Calculated properties

Calculations on a Hf₂Si contact to Si(110), with Mo segregation with r²SCAN yield an interface energy E_int of 0.86 J m⁻².
With r2SCAN+rVV10, we obtain for a cubic Li₂Te(111)/trigonal BaMg₂As₂(0001) stack a work of separation per unit area of 1.04 J m⁻², a shortest interfacial contact distance of 2.59 angstrom and an interface dipole of -0.875 eV.
With r²SCAN, we obtain for Co3 Ir3 Ti2 (R3̄m, no. 166) a bulk modulus B_0 of 275 GPa.
Calculations on Mg1 Mo1 Pt2 (P4/mmm, no. 123) with r²SCAN yield an average volume of magnesium atoms by Bader partitioning of 5.3 Å^3, an average volume of molybdenum atoms by Bader partitioning of 13.0 Å^3 and an average volume of platinum atoms by Bader partitioning of 21.5 Å^3.
With r²SCAN, we obtain for Au4 Ga1 La2 Sn3 (P4̄m2, no. 115) a resistivity × MFP, worst axis of 26.0 ×10⁻¹⁶ Ω m².
With r2SCAN+rVV10, we obtain for Br4 La1 Ra1 (C2/c, no. 15) an unscreened plasma energy of the conduction electrons of 1.67 eV, a minimum unscreened ħω_p over polarizations of 0.05 eV, an energy of the lowest-lying plasmon of 1.13 eV, a threshold photon energy ħω_ib for interband absorption of 1.38 eV, a width Δ(ħω) of the transparency band above the plasmon of 0.26 eV and a total solar absorptance of an opaque surface of 82 %.
Calculations on Cu3 Pt1 (I4/mmm, no. 139) with r²SCAN yield a Pt 5d orbital occupancy per atom of 9.3, a Pt 5d-band center vs. E_F (occupied states) of -3.20 eV, a Cu 3d orbital occupancy per atom of 9.8 and a Cu 3d-band center vs. E_F (occupied states) of -2.62 eV.
With r²SCAN, we obtain for In1 Pd1 Ti1 (P6₃/mmc, no. 194) a bare plasma frequency ω_pl of 2.32 eV, a root-mean-square Fermi velocity of 2.40 ×10⁵ m/s, a product of electrical resistivity ρ and carrier mean free path λ of 24.1 ×10⁻¹⁶ Ω m², a ħω_p,min of 2.11 eV, a plasma frequency along the direction where it is highest of 2.69 eV and a ρλ product along the best axis of 17.5 ×10⁻¹⁶ Ω m².
With r²SCAN, we obtain for Al1 Ga2 Hf1 (I4/mmm, no. 139) an absorptive part of the interband relative permittivity at 0.5 eV of 14, an absorptive part of the interband relative permittivity at 0.75 eV of 16, an absorptive part of the interband relative permittivity at 1 eV of 16, an absorptive part of the interband relative permittivity at 1.25 eV of 13, an absorptive part of the interband relative permittivity at 1.5 eV of 17 and an absorptive part of the interband relative permittivity at 2 eV of 19.
With r²SCAN, we obtain for ordered Mg₀.₂₅Cd₀.₇₅S (100) (P4̄3m, no. 215) a surface formation energy of 0.66 J m⁻².
Calculations on Al3 In1 La1 (I4mm, no. 107) with PET-MAD-S 1.6 (machine-learned potential) yield a formation energy of -0.39 eV atom⁻¹.
With r²SCAN, we obtain for Mg18 Si13 Sr5 (P6̄2m, no. 189) a density of states at the Fermi energy of 0.064 per eV per atom.
Calculations on ordered Sn₀.₁Ge₀.₁Si₀.₈ (Imm2, no. 44) (+1% uniaxial strain along [001]) with GFN1-xTB (tight binding) yield a calculated band gap E_g of 0.24 eV.
With r2SCAN shifted to the HSE06 gap, we obtain for ErAl3C3 (P63/mmc) (remark: 4f levels left out) a calculated energy difference ΔE (absorption onset minus band gap) of 1.21 eV, a photon energy hν at the 10 per micron onset of direct absorption of 2.17 eV, a direct absorption coefficient at 589 nm of 7.0 per μm and a photovoltaic efficiency limit of a 0.5 μm film from direct optical transitions of 5.6 %.
With Boltzmann equation in the hybrid HSE06, we obtain for Ca1 Cu2 O4 (I4₁/a, no. 88) a relative coherence contribution to the lattice thermal conductivity at 300 K (BTE, HSE06) of 2.41 %, a max/min LTC anisotropy at 300 K (DFT-HSE06 + BTE) of 1.46, a smallest eigenvalue of κ_lat (HSE06, phonon BTE, T = 300 K) of 12.79 W m-1 K-1, a mean relative phonon linewidth at 300 K (BTE, HSE06) of 1.03 % and a directionally averaged HSE06 κ_L at 300 K of 14.7 W m-1 K-1.
Calculations on CsRb2RhF6 (R-3) with TASK yield a calculated band gap E_g of 2.87 eV.
With r²SCAN, we obtain for Al4 Co2 Cu1 Ru1 (I4/mmm, no. 139) (+0.75% biaxial strain in the (001) plane) a length of lattice vector a of 3.975 angstrom, a lattice constant c of 12.39 angstrom, a D_calc of 6.622 g/cm^3, an avg. NN distance r_NN of 2.460 angstrom, a shortest bond length from Co to its first coordination sphere of 2.418 angstrom and a d_max from Co to its first coordination shell of 2.496 angstrom.
With r²SCAN, we obtain for La2MgS3 (P-3m1) a spectral position of the reflectivity minimum of 500 nm and a dip reflectivity R_dip of 10 %.
With r2SCAN+U, we obtain for Fe1 Ge2 Li1 O6 (C2/c, no. 15) a first moment of the normalized lithium partial phonon density of states of 300 cm-1, a first moment of the normalized iron partial phonon density of states of 250 cm-1, a first moment of the normalized germanium partial phonon density of states of 296 cm-1 and a first moment of the normalized oxygen partial phonon density of states of 477 cm-1.
Calculations on P3 Pt4 Y2 (I4̄m2, no. 119) with r²SCAN yield an abs. cross section per particle volume (small sphere in water, 400–700 nm) of 14 μm²/μm³ and an abs. cross section per particle volume (small sphere in water, 700–1350 nm) of 5.4 μm²/μm³.
Calculations on Ba1 Cu2 (P6/mmm, no. 191) with r²SCAN yield a bare plasma frequency ω_pl of 4.12 eV, a root-mean-square Fermi velocity of 6.26 ×10⁵ m/s, a product of electrical resistivity ρ and carrier mean free path λ of 19.2 ×10⁻¹⁶ Ω m², a ħω_p,min of 3.61 eV, a plasma frequency along the direction where it is highest of 4.35 eV and a ρλ product along the best axis of 18.1 ×10⁻¹⁶ Ω m².
With r²SCAN, we obtain for B4 Mo1 Nb2 Ti3 (P2/m, no. 10) a bulk modulus B_0 of 228 GPa.
With r²SCAN, we obtain for Ba1 O18 Ru3 Sr5 Ta1 Ti1 (R3, no. 146) a max. atomic moment of 1.47 μB, a net magnetization of 0.00 T and a ferromagnetic stabilization energy relative to the lowest competing magnetic order of -41.8 meV per magnetic atom.
Calculations on zircon-type HfSiO₄(100)/orthorhombic SrZnO₂(001) with r2SCAN+rVV10 with HSE06 band edges yield an E_v(HfSiO₄) - E_v(SrZnO₂) of -0.07 eV and an E_c(HfSiO₄) - E_c(SrZnO₂) of 3.37 eV.